{"formula": "intermetallic PtFeCo5Ni", "sg": "Immm, No. 71", "xc": "EAM (force field)", "cell volume V (16 atoms) [Å³]": 181.4}
{"formula": "Al4TiO8", "sg": "C2/m", "xc": "r²SCANh", "volume of the unit cell [Å³]": 262.3, "number of formula units Z": 2}